Compound & Symmetry & Method & Result \\
\hline
BaClCuO4P & #19 & r²SCAN+U & maximum integrated spin magnetization within an atomic sphere 0.72 Bohr magnetons; average spin splitting in the highest 1 eV of occupied states 0.008 eV; splitting between spin-up and spin-down bands averaged over the bottom 1 eV of empty states 0.003 eV; energy of the lowest competing magnetic order relative to the lowest altermagnetic order 0.4 meV per magnetic atom \\
AlY5 & #65 & r2SCAN meta-GGA & maximum integrated spin magnetization within an atomic sphere 0.31 Bohr magnetons \\
BeCsNpTe3 & #11 & r²SCAN+rVV10 & maximum integrated spin magnetization within an atomic sphere 3.82 Bohr magnetons \\
InNbNi14 & #123 & r2SCAN meta-GGA & maximum integrated spin magnetization within an atomic sphere 0.97 Bohr magnetons \\
MnO6Sn2Zn & #146 & r²SCAN+U & maximum integrated spin magnetization within an atomic sphere 4.20 Bohr magnetons \\
CeMnSi & P4/nmm & r2SCAN meta-GGA & maximum integrated spin magnetization within an atomic sphere 3.60 Bohr magnetons \\
RaLaFeO4 & I4mm & r²SCAN+U & maximum integrated spin magnetization within an atomic sphere 3.78 Bohr magnetons \\
Eu3Ga5 & #63 & r2SCAN meta-GGA & maximum integrated spin magnetization within an atomic sphere 6.87 Bohr magnetons \\